Computed values

Compound; Symmetry; Theory; Remark; Least vertical distance from the electrons' band to the next, near its edge, in HSE06, up to 5 eV [eV]
Nd2 O6 Pt1 Zn1; P21/c; hybrid DFT (HSE06); without spin-orbit coupling; 0.00